[r²SCAN] RhMg11Y [C2/m]: Y 4d partial density of states at the Fermi level per eV per Y atom = 2.01, Rh 4d partial density of states at the Fermi level per eV per Rh atom = 0.60
[r²SCAN] Cr2MnCoSe6 [R3]: Co 3d partial density of states at the Fermi level per eV per Co atom = 0.39, Mn 3d partial density of states at the Fermi level per eV per Mn atom = 0.31, Cr 3d partial density of states at the Fermi level per eV per Cr atom = 0.22, Se 4p partial density of states at the Fermi level per eV per Se atom = 0.31
[r²SCAN] Rh2RuNi2 [P-3m1]: Ni 3d partial density of states at the Fermi level per eV per Ni atom = 1.58, Ru 4d partial density of states at the Fermi level per eV per Ru atom = 1.13, Rh 4d partial density of states at the Fermi level per eV per Rh atom = 1.05
[r²SCAN] BaScNi4P4 [P4/mmm]: Ba 5d partial density of states at the Fermi level per eV per Ba atom = 0.29, Sc 3d partial density of states at the Fermi level per eV per Sc atom = 0.49, Ni 3d partial density of states at the Fermi level per eV per Ni atom = 0.66, P 3p partial density of states at the Fermi level per eV per P atom = 0.41
[r²SCAN+rVV10] AuSbTe2 [R-3m]: Au 5d partial density of states at the Fermi level per eV per Au atom = 0.11, Sb 5s partial density of states at the Fermi level per eV per Sb atom = 0.083, Sb 5p partial density of states at the Fermi level per eV per Sb atom = 0.29, Te 5s partial density of states at the Fermi level per eV per Te atom = 0.019, Te 5p partial density of states at the Fermi level per eV per Te atom = 0.30
[r²SCAN] Nb5CuSn3 [P63/mcm]: Nb 4d partial density of states at the Fermi level per eV per Nb atom = 0.77, Cu 3d partial density of states at the Fermi level per eV per Cu atom = 0.18, Sn 5s partial density of states at the Fermi level per eV per Sn atom = 0.010, Sn 5p partial density of states at the Fermi level per eV per Sn atom = 0.077
[r²SCAN] AlGaMg [Pnma]: Ga 4s partial density of states at the Fermi level per eV per Ga atom = 0.062, Ga 4p partial density of states at the Fermi level per eV per Ga atom = 0.36, Al 3p partial density of states at the Fermi level per eV per Al atom = 0.20
[r²SCAN] La6In2CO [Fm-3m]: La 5d partial density of states at the Fermi level per eV per La atom = 0.61, La 4f partial density of states at the Fermi level per eV per La atom = 0.056, In 5s partial density of states at the Fermi level per eV per In atom = 0.002, In 5p partial density of states at the Fermi level per eV per In atom = 0.17, C 2p partial density of states at the Fermi level per eV per C atom = 0.045, O 2p partial density of states at the Fermi level per eV per O atom = 0.028
[r²SCAN] Al8Cr4Pr [I4/mmm]: Pr 5d partial density of states at the Fermi level per eV per Pr atom = 0.41, Cr 3d partial density of states at the Fermi level per eV per Cr atom = 0.38, Al 3p partial density of states at the Fermi level per eV per Al atom = 0.14
[r²SCAN] Co5Cr [C2/m]: Cr 3d partial density of states at the Fermi level per eV per Cr atom = 0.93, Co 3d partial density of states at the Fermi level per eV per Co atom = 0.88
[r²SCAN] SnZn2Rh5B2 [P4/mbm]: Rh 4d partial density of states at the Fermi level per eV per Rh atom = 0.32, Zn 3d partial density of states at the Fermi level per eV per Zn atom = 0.004, Sn 5s partial density of states at the Fermi level per eV per Sn atom = 0.005, Sn 5p partial density of states at the Fermi level per eV per Sn atom = 0.14, B 2p partial density of states at the Fermi level per eV per B atom = 0.10
[r²SCAN+rVV10] Sr3Li4Sb4 [Immm]: Sr 4d partial density of states at the Fermi level per eV per Sr atom = 0.085, Sb 5s partial density of states at the Fermi level per eV per Sb atom = 0.010, Sb 5p partial density of states at the Fermi level per eV per Sb atom = 0.18
[r²SCAN+U] Cu6Ba4F19 [I23]: Ba 5d partial density of states at the Fermi level per eV per Ba atom = 0.013, Cu 3d partial density of states at the Fermi level per eV per Cu atom = 0.96, F 2p partial density of states at the Fermi level per eV per F atom = 0.050
[r²SCAN] Ti3Si [P42/n]: Ti 3d partial density of states at the Fermi level per eV per Ti atom = 0.82, Si 3p partial density of states at the Fermi level per eV per Si atom = 0.072
[r²SCAN] CuZr4C2 [Cmcm]: Zr 4d partial density of states at the Fermi level per eV per Zr atom = 0.78, Cu 3d partial density of states at the Fermi level per eV per Cu atom = 0.19, C 2p partial density of states at the Fermi level per eV per C atom = 0.11
[r²SCAN] In5Rh6Nb [Cmmm]: Nb 4d partial density of states at the Fermi level per eV per Nb atom = 0.66, Rh 4d partial density of states at the Fermi level per eV per Rh atom = 0.43, In 5s partial density of states at the Fermi level per eV per In atom = 0.024, In 5p partial density of states at the Fermi level per eV per In atom = 0.19
[r²SCAN] Au5Ge2Sb2 [C2/m]: Au 5d partial density of states at the Fermi level per eV per Au atom = 0.12, Ge 4s partial density of states at the Fermi level per eV per Ge atom = 0.098, Ge 4p partial density of states at the Fermi level per eV per Ge atom = 0.57, Sb 5s partial density of states at the Fermi level per eV per Sb atom = 0.045, Sb 5p partial density of states at the Fermi level per eV per Sb atom = 0.50
[r²SCAN] Ti5Rh6Pd [Immm]: Ti 3d partial density of states at the Fermi level per eV per Ti atom = 0.81, Rh 4d partial density of states at the Fermi level per eV per Rh atom = 0.38, Pd 4d partial density of states at the Fermi level per eV per Pd atom = 0.29
[r²SCAN] ordered Hf2Se2.5S0.5 [C2/m]: Hf 5d partial density of states at the Fermi level per eV per Hf atom = 0.38, Se 4p partial density of states at the Fermi level per eV per Se atom = 0.081, S 3p partial density of states at the Fermi level per eV per S atom = 0.017
[r²SCAN] Pa3MnBa4O12 [Im-3m]: Ba 5d partial density of states at the Fermi level per eV per Ba atom = 0.12, Mn 3d partial density of states at the Fermi level per eV per Mn atom = 0.001, Pa 6d partial density of states at the Fermi level per eV per Pa atom = 0.004, Pa 5f partial density of states at the Fermi level per eV per Pa atom = 4.13, O 2p partial density of states at the Fermi level per eV per O atom = 0.004
[r²SCAN] Pt3B2 [R-3c]: Pt 5d partial density of states at the Fermi level per eV per Pt atom = 0.097, B 2p partial density of states at the Fermi level per eV per B atom = 0.092
[r²SCAN] CuPdTa3 [I4mm]: Ta 5d partial density of states at the Fermi level per eV per Ta atom = 0.64, Pd 4d partial density of states at the Fermi level per eV per Pd atom = 0.19, Cu 3d partial density of states at the Fermi level per eV per Cu atom = 0.10
[r²SCAN] GaZn3Pd4La2 [P-4m2]: La 5d partial density of states at the Fermi level per eV per La atom = 1.00, La 4f partial density of states at the Fermi level per eV per La atom = 0.11, Pd 4d partial density of states at the Fermi level per eV per Pd atom = 0.20, Zn 3d partial density of states at the Fermi level per eV per Zn atom = 0.010, Ga 4s partial density of states at the Fermi level per eV per Ga atom = 0.053, Ga 4p partial density of states at the Fermi level per eV per Ga atom = 0.89
[r²SCAN] Mg11In13 [Cmmm]: In 5s partial density of states at the Fermi level per eV per In atom = 0.10, In 5p partial density of states at the Fermi level per eV per In atom = 0.41